Computed values

When orthorhombic FeO5ScSr2 in Cmc21, #36 (at 300 K) is calculated with r2SCAN+U, the κL along a in a single 100 nm grain is 5.1 W/(m·K), the lattice contribution to the thermal conductivity along b within one grain of size 100 nm is 2.2 W/(m·K) and the single-grain lattice thermal conductivity κl (c axis, 100 nm grain) is 2.3 W/(m·K).
We ran DFT-r2SCAN on NaHSeO4 in P21/c (at 300 K) and found that its κL along a in a single 100 nm grain is 1.1 W/(m·K), its lattice contribution to the thermal conductivity along b within one grain of size 100 nm is 1.2 W/(m·K) and its single-grain lattice thermal conductivity κl (c axis, 100 nm grain) is 0.99 W/(m·K).